Simulation summary

| Formula | Symmetry | Method | Remark | Result | expt. |
|---|---|---|---|---|---|
| orthorhombic BaEuAl4O8 | Imm2 | r2SCAN meta-GGA | - | magnetic moment on the europium atom 6.77 μB | - |
| kyawthuite (BiSbO4) | - | B3LYP | the highest polar mode's | TO(Γ) frequency 686 cm⁻¹ | - |
| hexagonal Zr2Mo3Co | P63/mmc | r2SCAN with spin–orbit coupling | - | magnetic anisotropy energy density 0.18 MJ/m³; anisotropy energy E_ani 0.12 meV per magnetic atom | - |
| spinel ZnCr2O4 | - | r2SCAN+U | - | formation energy from the elements -2.3 eV atom⁻¹ | formation enthalpy = -1548.1 kJ/mol, or -2.2921 eV/atom (298 K) |
| tetragonal La3NbPd12 | P4/mmm | r2SCAN meta-GGA | - | single-crystal elastic constant C11 206 GPa; single-crystal elastic constant C12 98.3 GPa; single-crystal elastic constant C13 99.6 GPa; single-crystal elastic constant C33 198 GPa; single-crystal elastic constant C44 57.5 GPa; single-crystal elastic constant C66 63.1 GPa | - |
| tetragonal FeSc(AsO4)2 | I-4m2 | r2SCAN+U | - | average on-site plus induced spin moment μs per Fe 5 μB | - |
| Sr3Mg4Be2N6 | C2/m | r2SCAN meta-GGA | - | atomic volume 13 Å^3/atom | - |
| trigonal CdRhPuO6 | P-31c | r2SCAN shifted to the HSE06 gap | - | static refractive index n(0) 2.79; high-frequency dielectric constant ε∞ 7.81; refractive index at 589 nm 3.07; double refraction at long wavelengths 0.592; optical birefringence at 589 nm 0.505; optical absorption edge at 1 μm⁻¹ (direct transitions only) 1.79 eV | - |